First-principles data

- K<sub>3</sub>Sc<sub>3</sub>Ti<sub>2</sub>O<sub>10</sub> in Cmcm, orthorhombic: r2SCAN+rVV10 volume of the conventional unit cell (72 atoms) 1030 Å³, volume per atom 14.31 Å³
- BiSb<sub>3</sub>Si<sub>4</sub>O<sub>14</sub> in R-3m, rhombohedral: MACE-MPA-0+D3(BJ) (machine-learned potential) unit-cell volume (hexagonal axes) 708.6 Å³, number of atoms in the cell 66
- La<sub>2</sub>MnPdO<sub>6</sub> in P2<sub>1</sub>/c, monoclinic: GGA-PBE volume of the unit cell 257.6 Å³, number of atoms in the cell 20
- Mn<sub>2</sub>FeNbO<sub>6</sub> in R3, rhombohedral: GGA-PBEsol (remark: not the ground state) volume of the unit cell (hexagonal axes, Z = 3) 310.6 Å³, volume per atom 10.35 Å³
- Cs<sub>4</sub>CuAg<sub>3</sub>Po<sub>4</sub> in I-42m, tetragonal: GGA-PBEsol unit-cell volume 854.2 Å³, number of atoms in the cell 24
- La2ZnSb4 in P-4m2: PET-MAD-S 1.6 (machine-learned potential) cell volume 201.4 Å³, number of atoms in the cell 7
- NaPrCl<sub>4</sub> in P3, trigonal: r2SCAN+rVV10 cell volume V 418.9 Å³, number of formula units Z 3
- KNiBr<sub>3</sub> in Pnma, orthorhombic: r2SCAN+rVV10 unit cell volume (20 atoms) 514.6 Å³